When Ir3Rh3Al8 (space group Pm) is calculated with BEEF-vdW, the formation enthalpy is -0.85 eV/atom. When L21 TaNi₂Al is calculated with DFT-PBEsol, the formation enthalpy is -0.48 eV/atom. We ran DFT-r2SCAN on Rb2Sr2WO6 (space group C2/m) and found that its formation enthalpy is -2.52 eV/atom. We ran MACE-MPA-0 (machine-learned potential) on MgTiGa₆ (space group #123) and found that its formation enthalpy is -0.18 eV/atom. When NiAl2O5 (space group P4/mmm) is calculated with r2SCAN+U, the formation enthalpy is -2.09 eV/atom. When Rb₄Pd₂As₃P (space group #6) is calculated with MACE-MPA-0 (machine-learned potential), the formation enthalpy is -0.52 eV/atom. When Mg₂HfTiO₆ (space group #146) is calculated with r2SCAN+U, the formation enthalpy is -3.37 eV/atom. We ran PET-OMAD-S (machine-learned potential) on GaAlSTeSe (space group #1) (P1 ordered phase, 36% dissimilar pairs) and found that its formation enthalpy is -0.60 eV/atom. We ran DFT-PBEsol on Zn4As3P5 (space group P1) and found that its formation enthalpy is -0.17 eV/atom. We ran DFT-r2SCAN on KCuTiSe₂S (space group #11) and found that its formation enthalpy is -1.21 eV/atom. We ran DFT-r2SCAN on SrTi₂F₁₁ (space group #2) and found that its formation enthalpy is -3.49 eV/atom. We ran MACE-MPA-0 (machine-learned potential) on Hf₂NbNi₄Ge₄ (space group #71) and found that its formation enthalpy is -0.59 eV/atom. We ran r2SCAN+U on SrLaCrO₄ (space group #107) and found that its formation enthalpy is -3.18 eV/atom. We ran rSCAN on KLuO2 (space group P63/mmc) (remark: doubtful: it includes the strain energy of another functional's geometry) and found that its formation enthalpy is -3.01 eV/atom. We ran DFT-PBEsol on Ag₂GeSiTe₄ (space group #42) and found that its formation enthalpy is 0.02 eV/atom. We ran optB88-vdW on Zr₃CrSi₄C₈ (space group #1) (remark: doubtful: it includes the strain energy of another functional's geometry) and found that its formation enthalpy is -0.02 eV/atom. We ran DFT-r2SCAN on Cd₂MgSe₂Te (space group #44) and found that its formation enthalpy is -0.88 eV/atom. When Sc₂ZrCo₉ (space group #166) is calculated with DFT-r2SCAN, the formation enthalpy is -0.19 eV/atom. When Ti4PbC2Se (space group P-6m2) is calculated with RPA@r2SCAN, the formation enthalpy is -0.91 eV/atom. When Sc₄Zr₃WN₈ (space group #166) is calculated with DFT-PBEsol, the formation enthalpy is -1.83 eV/atom. Measurements on BeAl2O4 (Pnma) find a formation enthalpy of -2280 kJ/mol (298 K). We ran PET-OMATPES (a learned potential that was trained on r2SCAN), at its own relaxed structure and not DFT's on olivine-type BeAl₂O₄ and found that its formation enthalpy is -3.25 eV/atom. We ran SevenNet-l3i5 (machine-learned potential) on Ru₂CoAl₃ (space group #164) and found that its formation enthalpy is -0.68 eV/atom. When Hg₂GeSiAs₄ (space group #121) is calculated with BEEF-vdW, the formation enthalpy is 0.17 eV/atom. Experiment gives SrSiO3 (C2/c) a formation enthalpy of -1633.9 kJ/mol (298 K). We ran HSEsol on α-SrSiO3 (space group C2/c) and found that its formation enthalpy is -3.21 eV/atom. We ran mBEEF on A15 V3Ga (space group Pm-3n) and found that its formation enthalpy is -0.23 eV/atom. We ran DFT-r2SCAN on Hf₃Si₅ (space group #63) and found that its formation enthalpy is -0.44 eV/atom. We ran DFT-r2SCAN on PrOs₂B₂ (space group #70) and found that its formation enthalpy is -0.49 eV/atom. We ran BEEF-vdW on Fe6SnGe (space group P4/mmm) and found that its formation enthalpy is 0.01 eV/atom. In experiments on P4O10 (hexagonal, R3c), the formation enthalpy is -3010 kJ/mol (298 K). When o'-P2O5 (space group Pnma) is calculated with r2SCAN+rVV10, the formation enthalpy is -2.16 eV/atom. When Cs₂TiTeO₆ (space group #225) is calculated with DFT-HSE06, the formation enthalpy is -1.57 eV/atom. When Ag₃As₂ (space group #143) is calculated with r2SCAN+rVV10, the formation enthalpy is 0.04 eV/atom. When TiSn₂O₄ (space group #135) is calculated with DFT-PBEsol, the formation enthalpy is -2.09 eV/atom.